DFT results

According to DFT (PBE), LaPb2 (P6/mmm) has a conventional cell volume of 98.17 Å³, a number of atoms in the cell of 3 and a volume per atom of 32.72 Å³. At the rigid-ion Morse (force field) level, orthorhombic-II ZrO2 shows a volume of the unit cell of 124.7 Å³ and a number of atoms in the cell of 12. According to r²SCAN+rVV10, Pt2Te3 (R-3m) has a unit cell volume (hexagonal axes, 30 atoms) of 858.6 Å³. According to r2SCAN meta-GGA, Zn4S3Se (Cm) has a conventional cell volume of 325.6 Å³ and a number of formula units Z of 2. According to HSE06+D3, Tl2Cu2GeS4 (C2) has a cell volume V of 366.5 Å³ and a number of formula units Z of 2. According to revPBE, B1 BaS has a volume of the unit cell of 274.6 Å³ and a number of formula units Z of 4. At the rSCAN level, Ga3PAs2 (P3m1) shows a unit cell volume of 131.4 Å³, a number of formula units Z of 1 and a volume per atom of 21.91 Å³. According to MACE-MPA-0+D3(BJ) (machine-learned potential), BaPb2Zr2TiO9 (P3m1) has a conventional cell volume of 212.2 Å³, a number of formula units Z of 1 and a volume per atom of 14.15 Å³. At the DFT (PBEsol) level, NaLaCd4P4 (P2/m) shows a unit cell volume of 223.0 Å³ and a number of formula units Z of 1. According to r2SCAN meta-GGA, Dy3Pt2Ga9 (Immm) has a unit cell volume of 508.2 Å³ and a number of formula units Z of 2. At the HSE12s level, V2MoN3 (R32) shows a unit-cell volume (hexagonal axes, Z = 3) of 157.0 Å³ and a volume per atom of 8.722 Å³. At the r²SCAN+U level, Rb2MnZr3O8 (R3m) shows a unit cell volume (hexagonal axes, 42 atoms) of 743.0 Å³.